First-principles data

At the r2SCAN+rVV10 shifted to the HSE06 gap level, PuBr2F (P63/mmc) shows a refractive index extrapolated to infinite wavelength of 1.87, a high-frequency dielectric constant ε$_∞$ of 3.51, an optical constant n at 589 nm of 1.92, a zero-frequency electronic birefringence Δn(0) of 0.028, an optical anisotropy Δn (589 nm) of 0.046 and an Abbe number of 22.
According to DD-RSH-CAM with spin-orbit coupling, Y$_3$Al$_5$O$_{12}$ garnet (single point on the r2SCAN geometry) has a calculated smallest valence-to-conduction band separation at the same k-point of 8.09 eV. Experimentally, it has an optical gap of 6.4 eV (garnet, single crystal).
According to r²SCAN, CdSnHg$_4$Zn$_2$Te$_8$ (Cm, No. 8) has an effective mass of electrons of 0.09 m0.
According to r²SCAN, Li$_2$UO$_4$ (Pnma, No. 62) has a one-dimensional rms displacement of Li atoms at 298 K of 0.147 Å, a one-dimensional rms displacement of U atoms at 298 K of 0.065 Å and a one-dimensional rms displacement of O atoms at 298 K of 0.094 Å.
At the HSE06 level, a (100)-oriented surface of Pb$_3$SnTe$_4$ (Pm-3m, No. 221) (outermost layer Pb$_2$Te$_2$, subsurface PbSnTe$_2$, from the bulk band edges) shows a surface EA of 3.48 eV.
According to PBEsol, InGa2BAs2P2 (Cm) has a bulk modulus K of 81 GPa.
At the r²SCAN level, SrP8 (P-1) shows a formation energy from the elements of -0.36 eV per atom.
At the r2SCAN+U level, Fe$_2$NbV$_3$(PO$_4$)$_6$ (P1, No. 1) shows a DOS effective mass m$_d$* of the conduction band of 19 m0, an effective conduction band density of states (300 K) of 2.1e+21 per cm³, a splitting between the lowest CB and the next like-spin CB of 0.02 eV, a separation between the spin-up and spin-down conduction band minima of 0.01 eV, a hole effective mass m$_h$* of 35 m0 and a valence-band density-of-states effective mass of 11 m0.
At the HSE06 level, Ca$_2$Lu$_2$CSb$_2$ (I4/mmm, No. 139) shows a calculated band-gap energy of 0.00 eV.
According to MVS, Au2CdSiS3Te (Cm) has an effective mass of electrons of 0.45 m0.
At the r²SCAN level, CoFe$_2$Se$_4$ (C2/m, No. 12) shows a Co 3d partial density of states at the Fermi level per eV per Co atom of 0.59, a Fe 3d partial density of states at the Fermi level per eV per Fe atom of 0.42 and a Se 4p partial density of states at the Fermi level per eV per Se atom of 0.21.
According to r2SCAN with HSE06 band edges, a substitutional magnesium impurity at the copper site in Cu$_2$TiSe$_3$ (C2/m, No. 12) (4i site at (0.04, 0, 0.16)) (remark: further charges may be stable) has a transition level ε(0/+1) measured from the VBM of 0.74 eV and a transition level ε(0/+1) measured down from the CBM of 0.10 eV.
According to r²SCAN, W4Mo3Sb4S14 (P-3) has a formation energy from the elements of -0.78 eV per atom.
According to r²SCAN, SbAs3 (Pmmn) has an unscreened Drude plasma frequency ħω_p of 2.53 eV, a lowest principal unscreened plasma frequency of 1.27 eV, a lowest bulk plasmon energy of 17.61 eV, a solar absorptivity of the opaque material of 41 % and a spectral width of the indefinite-permittivity range of 0.65 eV.
According to r²SCAN, Mn2PdZn3 (P4/mmm) has a largest local moment of 3.85 μB, a saturation magnetic polarisation J$_s$ of 0.00 T, an unsigned degree of spin polarisation at E$_F$ of 0.00 % and a min(E$_{non}$-FM) − E$_{FM}$ of -54 meV per magnetic atom.
At the r²SCAN level, Zr2CuB2 (Cmmm) shows a distance between nearest boron atoms of 1.78 Å, a minimum Zr–B interatomic distance of 2.49 Å and a minimum Cu–B interatomic distance of 2.56 Å.
According to r²SCAN, IrCuZn$_2$ (Pmmn, No. 59) has a reflectivity for light of wavelength 450 nm of 52 %, a reflectivity for light of wavelength 550 nm of 61 %, a reflectivity for light of wavelength 633 nm of 66 % and a reflectivity for light of wavelength 650 nm of 67 %.
At the r2SCAN+rVV10 level, the LaSe(100) [Fm-3m]/NbP(001) [I4$_1$md] interface shows a minimum interfacial distance of 2.55 Å.
At the r²SCAN level, recoil-free γ-ray resonance absorption by antimony-121 in CaCo$_2$SbN (Cmcm, No. 63) shows a δ$_{IS}$ (Sb, rel. to InSb) of 2.23 mm/s, a Sb quadrupole coupling constant of -3.42 mm/s, an EFG tensor eigenvalue V$_{zz}$ for Sb of 7.79 ×10²¹ V/m² and an asymmetry parameter η of the Sb EFG tensor of 0.35.
At the r²SCAN level, Cu$_3$Au$_2$Zn$_4$ (C2/m, No. 12) (remark: metallic, and in good metals electrons carry most of the heat) shows a bulk-to-shear modulus ratio of 4.16, a longitudinal sound velocity of 4.00 km/s, a shear wave velocity of 1.71 km/s, a v$_m$ of 1.93 km/s, a θ$_D$ of 240 K and a theoretical minimum κ$_L$ of 0.72 W/(m·K).
According to r2SCAN+rVV10, Na$_2$LiHoCl$_6$ (R3, No. 146) has a hole effective mass in the ab plane of 6.2 m0 and a c-axis hole effective mass of 2.5 m0.
At the the study of a defect (r2SCAN+rVV10, against HSE06's band edges, with one trapped carrier's self-interaction removed) level, a substitutional lithium impurity at the magnesium site in Mg$_6$PdTi$_5$Br$_{36}$ (P321, No. 150) shows an E$_{form}$ (mid-gap Fermi level, growth conditions favoring the defect) of 0.40 eV.
At the r2SCAN+rVV10 level, PdPtAuTe4 (Imma) shows a reflectivity for light of wavelength 450 nm of 51 %, a reflectivity for light of wavelength 550 nm of 47 %, a reflectivity for light of wavelength 633 nm of 49 % and a reflectivity for light of wavelength 650 nm of 50 %.
At the r2SCAN+rVV10 level, the WC(11-20) [P-6m2]/SnO$_2$(101) [P4$_2$/mnm] interface, lattice match 2 shows a minimum interfacial distance of 1.95 Å and an interface dipole of -1.22 eV.
According to r²SCAN, DyCuGe (P6$_3$mc, No. 186) has a plasma frequency along the a axis of 2.5 eV and a c-axis plasma frequency of 1.4 eV.
At the r2SCAN with HSE06 band edges level, a substitutional silicon impurity at the aluminum site in ZnAlAsS (R3m, No. 160) shows a transition level ε(0/+1) measured from the VBM of 2.24 eV and a transition level ε(0/+1) measured down from the CBM of 0.03 eV.
At the r²SCAN level, Bi$_2$CuSnS$_5$ (Cmc2$_1$, No. 36) shows a total DOS at the Fermi energy calculated with SOC of 0.35 per eV per atom.
According to r²SCAN, Co$_3$B amorphous alloy (remark: a learned potential made the glass) has a harmonic lattice specific heat C$_V$ at 500 K of 0.497 kJ/(kg K) and a harmonic lattice specific heat C$_V$ at 600 K of 0.507 kJ/(kg K).
According to r²SCAN, ReAlSi (P4/nmm, No. 129) has a formation energy from the elements of -0.52 eV per atom.
According to HSE06 + spin-orbit coupling, Tl$_2$SnO$_3$ (Pnma, No. 62) has an intrinsic electrical conductivity divided by the relaxation time at 900 K of 0.00033 ×10¹⁸ per Ω m s.
According to r²SCAN, Ca$_2$Rh$_4$AuSb$_3$ (P-4m2, No. 115) has a product of resistivity and electron mean free path along the least favourable axis of 22.3 ×10⁻¹⁶ Ω m².
According to PBEsol, CdPtNiZn (I-4m2, No. 119) has an elastic Debye temperature θ$_D$ of 264.2 K.